r2SCAN meta-GGA gives cubic CoPaSn in F-43m a magnetization M of 0.0 μB per atom.
r2SCAN meta-GGA predicts that orthorhombic GaLa3OS5 in Pnma (at a temperature of 600 K) has a lattice thermal conductivity κL of an individual 100 nm crystallite along the a axis of 0.70 W/m·K, an intragrain lattice thermal conductivity along b for a grain size of 100 nm of 1.3 W/m·K and a lattice thermal conductivity along the c axis within a single 100 nm grain of 0.74 W/m·K.
r2SCAN + spin-orbit coupling predicts that cubic CoFeGaTi in F-43m has an energy separation between the VBM and the split-off band of 0.025 eV, a SOC-induced valence-band spin splitting of 0.00 meV and a conduction-electron spin splitting of 0.00 meV.
r2SCAN+rVV10 gives a film of Na(110) on TiSi(210) (FeB structure) an interfacial cleavage energy of 1.04 J m⁻², a min(W_sep, 2γ_metal) of 0.53 J m⁻², an equilibrium contact angle of 0 deg and an equilibrium interfacial distance d0 of 2.25 Å.
r2SCAN+rVV10 shifted to the HSE06 gap gives tetragonal CuIn3P2Te2 in P-4m2 a computed offset of the absorption onset above the band gap of 0.04 eV, an optical absorption edge at 10 μm⁻¹ (direct transitions only) of 2.09 eV, a direct absorption coefficient at 589 nm of 10 per μm and an ideal solar cell efficiency for a 0.5 μm thick absorber with direct absorption only of 24.4 %.
HSE06+D3 gives monoclinic C6H6Se4 in P21 (under 1 GPa) a computed band gap of 1.6 eV.
HSE06 hybrid DFT predicts that orthorhombic Cl5Cs2IrO in Cmcm has a largest sphere-integrated O moment magnitude of 0.83 μ_B and a largest sphere-integrated Ir moment magnitude of 0.55 μ_B.
r2SCAN meta-GGA predicts that cubic Al4MgS8Zn in F-43m has a mass per unit volume of 2.93 g cm⁻³, a formation energy with respect to competing phases of 11 meV/atom and an atomization energy per atom of 4.23 eV/atom.
r2SCAN meta-GGA predicts that hexagonal HfMn4Zr in P63mc has an elastic constant C11 of 205 GPa, an elastic constant C12 of 31.8 GPa, an elastic constant C13 of 28.6 GPa, an elastic constant C33 of 209 GPa and an elastic constant C44 of 81.7 GPa.
r2SCAN+rVV10 with HSE06 band edges predicts that Pnnm In4Se3(010) on Pnma SrSnO3(010) has a valence band offset (In4Se3 relative to SrSnO3) of 3.13 eV and a conduction band offset (In4Se3 relative to SrSnO3) of 0.177 eV.
r2SCAN meta-GGA gives monoclinic Ca2CeHfP4 in P2/m a Vzz(Hf) of -5.39 ×10²¹ V/m², a quadrupole asymmetry parameter for hafnium of 0.09, a modulus of the hafnium nuclear quadrupole coupling e²Qq/h of 439 MHz and a highest Hf NQR frequency of 94.0 MHz.
r2SCAN meta-GGA gives monoclinic C2Hf3Zr in C2/m an E_form of -0.8 eV/atom.
r2SCAN meta-GGA predicts that tetragonal AgIn3Y in I4mm has a hyperbolic bandwidth of 0.00 eV and an avg. Im ε_inter for λ from 800 to 2500 nm of 39.
r2SCAN+U gives triclinic Fe2Mn3O24P6Ti in P1 an average Bader volume of Mn of 7.4 Å^3, an average Bader volume of Fe of 11.3 Å^3, an average Bader volume of Ti of 6.7 Å^3, an average Bader volume of P of 2.8 Å^3 and an average Bader volume of O of 15.0 Å^3.
r2SCAN + spin-orbit coupling gives n-type carriers in tetragonal O4TiZr in I41/a a thermopower at 300 K for a doping level of 1e+18 cm⁻³ of -737 μV K⁻¹, a thermopower at 300 K for a doping level of 1e+19 cm⁻³ of -538 μV K⁻¹, a thermopower at 300 K for a doping level of 1e+20 cm⁻³ of -340 μV K⁻¹ and a thermopower at 300 K for a doping level of 1e+21 cm⁻³ of -144 μV K⁻¹.
r2SCAN meta-GGA predicts that trigonal AgAuF6 in P312 has a maximum polar-mode LO frequency ωLO of 595 cm⁻¹.
GGA-PBEsol predicts that Au2Si in Fm-3m has a bulk modulus K of 140 GPa.
HSE06 hybrid DFT gives rhombohedral Cr3Mg2MnS8 in R-3m a computed single-spin-channel band gap of 2.97 eV.
r2SCAN+rVV10 gives orthorhombic BiInMg in Pnma a modulus of elasticity in shear of 8.3 GPa, an E-modulus of 23.1 GPa, a Poisson's ratio ν of 0.40, a mass per unit volume of 6.87 g cm⁻³, a bulk modulus (K) of 35.5 GPa and an elastic anisotropy (universal index) of 7.0.
r2SCAN+U gives tetragonal BiCrIrO6 in P42nm an elastic constant C11 of 221 GPa, an elastic constant C12 of 166 GPa, an elastic constant C13 of 130 GPa, an elastic constant C33 of 422 GPa, an elastic constant C44 of 84.2 GPa and an elastic constant C66 of 193 GPa.
HSE06 hybrid DFT predicts that the point defect Cu_i in a-W0.25O0.75 (remark: this method missed its lab check; a learned potential made the glass) has a spread (1σ) across sites of the vertical defect level above Ev for charge +2 to +1 of 0.23 eV and a spread (1σ) across sites of the vertical defect level above Ev for charge +1 to +2 of 0.34 eV.
HSE06 hybrid DFT predicts that PbV2O7 in Pa-3 has a computed band gap of 3.3 eV.
r2SCAN meta-GGA gives hexagonal Al3Pd2Sm in P6/mmm a volume-normalised absorption cross-section of a small spherical particle in water over 400–700 nm of 19 μm²/μm³ and a volume-normalised absorption cross-section of a small spherical particle in water over 700–1350 nm of 8.8 μm²/μm³.
r2SCAN meta-GGA gives hexagonal InSbSn in P63mc (+2.4% strain along [0001], no Poisson relaxation) a lowest q = 0 optical phonon frequency ν_opt (minus sign if imaginary) of 42.14 cm⁻¹.
r2SCAN meta-GGA gives monoclinic O3SbY3 in C2/m (at a temperature of 300 K) a third-order force as a percentage of the second-order force for classical thermal displacements of 16, a 100 × τ_4ph⁻¹/τ_total⁻¹ for heat-carrying modes of 14 and a percentage of lattice thermal conductivity from wave-like tunnelling of 13.
r2SCAN+U predicts that KCo(HCO2)3 in C2/c has a max. phonon frequency of 2961 cm⁻¹, an arithmetic mean of the phonon frequencies of 764 cm⁻¹, a Debye characteristic temperature from the first moment of the phonon spectrum of 1465 K, a width of the largest phonon bandgap of 1245 cm⁻¹, an energy of zero-point lattice vibrations of 142.0 meV/atom and a heat capacity per unit mass at constant volume and 298 K of 0.861 J g⁻¹ K⁻¹.
r2SCAN+U+rVV10 predicts that monoclinic Br8MoRbTl2 in P2/m has a distance to the convex hull of 72 meV/atom, a mass per unit volume of 5.19 g cm⁻³ and a formation enthalpy with spin-orbit coupling of -0.911 eV/atom.
GGA-PBEsol gives spinel N4Si3 a lowest q = 0 optical phonon frequency ν_opt (minus sign if imaginary) of 310.0 cm⁻¹, a directionally averaged lattice thermal conductivity κL at 300 K of 118.7 W/m·K and an average lattice thermal conductivity of the isotopically pure crystal at 300 K of 122.3 W/m·K. Experiment gives N4Si3 (phase not stated) a thermal conductivity of 30 W/(m K) (dense ceramic).
r2SCAN+U+rVV10 gives tetragonal BrCs2I5Mo in I4mm a magnitude of the Mo spin magnetic moment with spin-orbit coupling of 2.29 μ_B.
HSE06 hybrid DFT gives As on Si's site next to Ti on Si's site in 4H-SiC in P63mc (remark: shallow levels aren't counted) a highest charge state in which the defect is stable of 1 e and a lowest stable charge state of 0 e.
r2SCAN meta-GGA predicts that tetragonal Al6AuCuY2 in P4mm has an a-axis resistivity at 300 K of 13 μΩ·cm and a resistivity parallel to c at 300 K of 27 μΩ·cm.
r2SCAN+U predicts that Li2Cr(PO4)2 in Cc has a distance to the convex hull of 52 meV/atom and a mass per unit volume of 2.73 g cm⁻³.